With r2SCAN meta-GGA, we obtain for AlRh₄Mg₃Y₁₆ (R3m, rhombohedral) a unit-cell volume (hexagonal axes, Z = 3) of 1938 Å³.

Calculations on KCsS (F4̄3m, cubic) with r²SCAN+D4 yield a unit-cell volume (Z = 4) of 479.2 Å³.

With r²SCAN+U, we obtain for Fe2SiO4F (C2/c) a unit-cell volume of 377.3 Å³, a number of atoms in the cell of 32 and a volume per atom of 11.79 Å³.

With HSE06 hybrid DFT, we obtain for ScY₃C₂Se₂ (P3m1, trigonal) a unit-cell volume of 153.5 Å³ and a number of atoms in the cell of 8.

With r²SCAN+rVV10, we obtain for BiYbK (P4/nmm, tetragonal) a unit-cell volume (Z = 2) of 234.7 Å³.

Calculations on CdAu2Al (P4/mmm) with rMS-RPBEl yield a unit-cell volume of 70.32 Å³, a number of atoms in the cell of 4 and a volume per atom of 17.58 Å³.

With DFT (PBE), we obtain for CaF2 (Fm-3m) a unit-cell volume (12 atoms) of 167.4 Å³.

With r2SCAN meta-GGA, we obtain for La₁₅RbGe₆Te₁₂ (P3̄1m, trigonal) a unit-cell volume of 1287 Å³ and a number of formula units Z of 1.

With r2SCAN meta-GGA, we obtain for ZnFe₄ (Fmmm, orthorhombic) a unit-cell volume of 241.6 Å³, a number of formula units Z of 4 and a volume per atom of 12.08 Å³.

Calculations on AgBO₂ (silver metaborate) (Cc, monoclinic) with r2SCAN meta-GGA yield a unit-cell volume (Z = 4) of 228.8 Å³ and a volume per atom of 14.30 Å³.

With PET-OMat-S (machine-learned potential), we obtain for CoAuS₂ (P2/c, monoclinic) a unit-cell volume (8 atoms) of 134.8 Å³ and a volume per atom of 16.85 Å³.

Calculations on WMoSi4 (C2/m) with RPBE yield a unit-cell volume of 165.5 Å³ and a number of formula units Z of 2.